Computed values

monoclinic FeMn$_{2}$C in P2$_{1}$/c was studied in DFT-r2SCAN, where its mean Bader basin volume V$_{Bader}$ of Mn equals 10.3 Å^3, its mean Bader basin volume V$_{Bader}$ of Fe equals 11.1 Å^3 and its mean Bader basin volume V$_{Bader}$ of C equals 9.5 Å^3.